First-principles data

In3Au2Sb (Pn-3m) by r²SCAN => cell volume V 294.0 Å³, number of formula units Z 2
Nb (Im-3m) by r²SCAN+rVV10 => cell volume V 35.72 Å³, number of atoms in the cell 2
Fr6S2IBr (P-6m2) by PET-MAD-S 1.6 (machine-learned potential) => cell volume V 548.7 Å³, number of formula units Z 1, volume per atom 54.87 Å³
Al2PSb (I-42d) by PBEsol => cell volume V 389.8 Å³, number of formula units Z 4
Sn2ZnNa2S6 (Fdd2) by r²SCAN+D3 => cell volume V (88 atoms) 2200 Å³
InSb (Immm) by PBEsol => cell volume V (Z = 2) 106.6 Å³, volume per atom 26.64 Å³
IrRu2Cr (Cmcm) by r²SCAN => cell volume V 216.8 Å³, number of atoms in the cell 16
Mn2SrSb2 (P-3m1) by HSE06 (remark: not the ground state; doubtful: it relaxed to a cell whose proportions differ from the given one's by over 8%) => cell volume V 147.9 Å³, number of formula units Z 1, volume per atom 29.57 Å³